Calculated properties

Formula; Symmetry; Theory; Hole mobility weighted by the density-of-states effective mass to the power 3/2 [cm² V⁻¹ s⁻¹]; Hole mobility perpendicular to the c axis in a tetragonal, trigonal or hexagonal crystal [cm² V⁻¹ s⁻¹]
ilmenite-type ZnGeO3; R-3; PBEsol, with HSE06's band energies; 120; 3